DFT results

| Formula | Symmetry | Functional | Remark | Excess enthalpy over a mechanical mixture of Immm Ti2RuSi2 and Immm Ti2PtSi2 [meV atom⁻¹] |
|---|---|---|---|---|
| monoclinic Ti4RuPtSi4 | C2/m | LDA | doubtful: it includes the strain energy of another functional's geometry | 3.567 |